When Sc8FeCu2 (#12) is calculated with r²SCAN, the volume of the unit cell is 439.1 Å³ and the number of atoms in the cell is 22.
When Ba4PtAg (#12) is calculated with GGA-PBEsol, the volume of the unit cell is 547.3 Å³ and the number of formula units Z is 2.
When BaNi2P2O8 (#148) is calculated with CHGNet 0.3.0 (machine-learned potential), the volume of the unit cell (hexagonal axes) is 491.2 Å³, the number of atoms in the cell is 39 and the volume per atom is 12.60 Å³.
When HfZrTi2N4 (#160) is calculated with r²SCAN, the volume of the unit cell (hexagonal axes) is 256.5 Å³, the number of formula units Z is 3 and the volume per atom is 10.69 Å³.
When Sr2La2MgTi3O12 (#14) is calculated with r²SCAN, the volume of the unit cell (40 atoms) is 483.2 Å³ and the volume per atom is 12.08 Å³.
We ran SevenNet-l3i5 (machine-learned potential) on Fe2Te3S (Pm) and found that its volume of the unit cell is 117.6 Å³ and its number of formula units Z is 1.
We ran GGA-PBEsol on SrMg2Bi2 (#164) and found that its volume of the unit cell (Z = 1) is 156.8 Å³.
When YTaAg2Cu8 (#160) is calculated with SevenNet-l3i5 (machine-learned potential), the volume of the unit cell (hexagonal axes) is 516.0 Å³, the number of formula units Z is 3 and the volume per atom is 14.33 Å³.
When Be2B2O5 (#36) is calculated with r²SCAN, the volume of the unit cell (Z = 4) is 258.1 Å³ and the volume per atom is 7.170 Å³.
When CoTiO2(OH)3 (#8) is calculated with r2SCAN+rVV10, the volume of the unit cell (40 atoms) is 343.2 Å³.
When LaRh2B2C (#139) is calculated with GGA-PBE, the volume of the unit cell is 158.2 Å³ and the number of atoms in the cell is 12.
We ran MACE-MPA-0 (machine-learned potential) on VRuCoPt (#47) and found that its volume of the unit cell (4 atoms) is 53.11 Å³.
We ran CHGNet 0.3.0 (machine-learned potential) on cuprous chromite (#166) (remark: not the ground state) and found that its volume of the unit cell (hexagonal axes) is 137.9 Å³ and its number of atoms in the cell is 12.
When PH2F3 (#63) is calculated with PBEsol+D3, the volume of the unit cell (Z = 4) is 246.6 Å³.
When ZnBe2Te3 (#9) is calculated with r²SCAN, the volume of the unit cell (24 atoms) is 587.8 Å³.
When Zr2AuCu (#123) is calculated with PET-OMat-S (machine-learned potential) (remark: doubtful: it relaxed to a cell whose proportions differ from the given one's by over 8%), the volume of the unit cell (Z = 1) is 75.15 Å³.